Simulation summary

Crystal & Space group & Functional & Result \\
\hline
trigonal Au2Pt & P-3m1 & PET-OMat-S (machine-learned potential) & unit cell volume (Z = 1) 51.05 Å³ \\
tetragonal HfS4Si4Zr3 & I4mm & DFT (PBEsol) & unit cell volume (24 atoms) 395.5 Å³ \\
orthorhombic AgIn & Pmma & r2SCAN meta-GGA & unit cell volume (Z = 2) 81.56 Å³ \\
triclinic B4Gd2O9 & P-1 & PBE+U & unit cell volume 292.2 Å³; number of atoms in the cell 30 \\
orthorhombic ordered Sn0.5Ge0.5 & Pmma & GFN1-xTB (tight binding) & unit cell volume 113.2 Å³; number of atoms in the cell 4 \\
tetragonal HfInMg2 & P4/mmm & DFT (PBEsol) & unit cell volume (Z = 1) 82.52 Å³ \\
Mg3MnO4 & Cmmm & r2SCAN meta-GGA & unit cell volume (16 atoms) 155.4 Å³ \\
trigonal Al3Bi4In & P3m1 & rev-vdW-DF2 & unit cell volume 279.2 Å³; number of formula units Z 1; volume per atom 34.90 Å³ \\
tetragonal Ir2NbPt & P4/mmm & r2SCAN meta-GGA & unit cell volume (4 atoms) 60.27 Å³ \\
cubic MoTa & Pm-3m & revPBE & unit cell volume (2 atoms) 34.02 Å³ \\
cubic GaPd2Zr & Fm-3m & PET-OMat (a learned potential that was trained on PBE), at its own relaxed structure and not DFT's & unit cell volume (Z = 4) 269.8 Å³ \\
rhombohedral AsLaSSr & R3m & vdW-DF-cx & unit cell volume (hexagonal axes, 12 atoms) 340.8 Å³ \\